At the DFT (r2SCAN) level, Rb3K3BaHfNb6O21 (P1) shows a rigidity modulus of 55 GPa and a Young modulus of 144 GPa.
At the r²SCAN+rVV10 level, the (001) face of AgBi2F12 (P-1) (terminated by F over F and BiF, from the bulk band edges) shows a surface ionization potential (IP) of 9.85 eV.
According to DFT (r2SCAN), Ca5Ge2P6 (Pbam) (evaluated at temperature T = 600 K) has a 50% thermal conductivity accumulation frequency at 100 nm grain size of 74 cm⁻¹ and a 90% thermal conductivity accumulation frequency at 100 nm grain size of 169 cm⁻¹.
According to DFT (r2SCAN), CoNiP (P4/nmm) has an average Bader charge of Co of 0.33 e, an average Bader charge of Ni of 0.10 e and an average Bader charge of P of -0.43 e.
At the hybrid DFT (HSE06) level, CsRbCaH4 (I4mm) shows a theoretical band gap of 4.19 eV.
At the DFT (r2SCAN) level, LuCuS2 (P3m1) (evaluated at temperature T = 300 K) shows a phonon frequency below which 50% of the heat is carried of 38 cm⁻¹ and a phonon frequency below which 90% of the heat is carried of 79 cm⁻¹.
At the r²SCAN+rVV10 level, the VS2/single-layer PbI2 junction shows an unrelaxed work of separation W_sep of 0.211 J/m², a vertical separation d_z at the interface of 3.49 angstrom, a work function Φ of the contact of 5.64 eV and a vacuum level (VL) shift due to the added sheet of -0.185 eV.
According to DFT (r2SCAN), MnCo2Al3 (P4/mmm) (remark: without LO-TO splitting) has a maximum zone-center phonon frequency (no LO-TO splitting) of 418 cm⁻¹.
At the DFT (r2SCAN) level, CaCo2In9 (P6/mmm) shows a density of states at the Fermi level of 0.31 per eV per atom.
At the r²SCAN shifted to the HSE06 gap level, Cs2CdZn2O4 (C2/m) shows a refractive index at 589 nm for light polarized nearly perpendicular to the ab plane of 1.96, a refractive index n at 8° from [100] (λ = 589 nm) of 2.01 and a refractive index for 589 nm light polarised parallel to the b-axis of 2.04.
According to DFT (r2SCAN), La5Al12 (C2/m) has a ΔH_f of -0.42 eV/atom.
At the hybrid DFT (HSE06) level, Ba2SrIn2As2P2 (Cm) shows an avg. NN distance (As) of 2.645 angstrom and an avg. NN distance (P) of 2.575 angstrom.
At the r²SCAN+rVV10 level, Fr2NaAs (P6_3/mmc) shows a m_e* of 0.11 m_e.
According to DFT (r2SCAN), ZnN6 (C2) has a lattice parameter a of 10.93 angstrom, a b lattice parameter of 5.610 angstrom, a cell length c of 7.171 angstrom, a volumetric mass density of 2.542 g/cm^3, an average nearest-neighbor distance of 1.285 angstrom and a lattice parameter β (conventional cell) of 117.4 °.
At the DFT (r2SCAN) level, BaMg2Zn (Cmcm) shows a maximum ρλ over the transport axes of 27.1 ×10⁻¹⁶ Ω m².
At the DFT (r2SCAN) level, ordered Ba0.5Ca0.5Pt5 (Pmmm) shows a density of states at the Fermi level of 0.54 per eV per atom.
According to r²SCAN+rVV10 with HSE06 band edges, the Sm2O2Se(01-11)/Ge(100) heterojunction (remark: 4f levels left out) has a valence band lineup (Sm2O2Se measured from Ge) of -1.68 eV and a conduction band lineup (Sm2O2Se measured from Ge) of 0.625 eV.
At the r²SCAN+rVV10 level, CaS(100) covered by CuAl2(110) (remark: this method failed a lab check: work of separation) shows a work of separation of 0.942 J/m².
According to DFT (r2SCAN), Zr5TaFe4 (P4/mmm) has a DOS at the Fermi level (SOC included) of 0.67 per eV per atom and an atomisation energy per atom including spin-orbit effects of 5.37 eV/atom.
According to HSE06 + spin-orbit coupling, mobile holes (h⁺) in Sr2Pb (Pnma) has a highest power factor normalised by the relaxation time at 300 K of 4.6 ×10¹⁰ W/(m K² s), a highest power factor normalised by the relaxation time at 600 K of 9.4 ×10¹⁰ W/(m K² s) and a highest power factor normalised by the relaxation time at 900 K of 12 ×10¹⁰ W/(m K² s).
According to DFT (PBEsol), Fe2CoGe (F-43m) (+2% strain applied along the [001] axis) has an atomic volume of 11.2 A^3/atom.
According to DFT (r2SCAN), RhRuS4 (P2_1/c) has a density of states at the Fermi level of 0.32 per eV per atom.
According to DFT (r2SCAN), Sr2Ni3PtSb4 (P-4m2) has a Ni 3d orbital occupancy per atom of 9.0, a normalized first moment of the occupied Ni 3d projected density of states about E_F of -1.77 eV, a Pt 5d orbital occupancy per atom of 9.2, a normalized first moment of the occupied Pt 5d projected density of states about E_F of -3.49 eV, a Sb 5s orbital occupancy per atom of 1.7 and a normalized first moment of the occupied Sb 5s projected density of states about E_F of -9.89 eV.
According to vdW-DF, nickel metavanadate (NiV2O6) (C2/m) has a net spin moment of 0.22 μ_B/atom.
According to DFT (r2SCAN), AgP2O6 (Cmcm) has an electric field gradient V_zz at Ag of -9.46 ×10²¹ V/m², an asymmetry parameter of the electric field gradient at Ag of 0.24, an electric field gradient V_zz at P of -6.99 ×10²¹ V/m² and an asymmetry parameter of the electric field gradient at P of 0.27.
According to r²SCAN+D3(BJ), AlPS2Se2 (C2) has an atomic volume of 24.0 A^3/atom.
At the optPBE-vdW level, TaMoAsBi (Imm2) shows a N(E) within ~0.2 eV of E_F of 0.771 states/eV per atom and a Fermi-surface average of v_F of 3.442 10⁵ m/s.
At the r²SCAN+SOC level, the (11-20) surface of YCuSi (P-6m2) (12.2 Å film) shows an electron work function of 3.99 eV.
According to r²SCAN+rVV10, alpha-germanium monosulfide (evaluated at temperature T = 300 K) has a phonon frequency below which 50% of the heat is carried of 60 cm⁻¹ and a phonon frequency below which 90% of the heat is carried of 125 cm⁻¹.
According to r²SCAN+rVV10 and r²SCAN, Na(H3PO4)(HSO4) (P21) has a highest electromechanical coupling k² in the thickness-shear mode of 8.7 %, a maximum effective transverse piezoelectric stress constant of a clamped thin film of 0.24 C/m2 and an energy-harvesting figure of merit FOM_max of 1.1 GPa.
At the r²SCAN+rVV10 level, the (101) surface of Ru4Zn2SnGe (P4/mmm) shows a surface energy σ of 2.20 J/m².
At the r²SCAN+rVV10 level, R-3m PdCoO2(01-12) on C2/m Ga2O3(100) (remark: this method failed a lab check: work of separation) shows a work of separation of 1.67 J/m².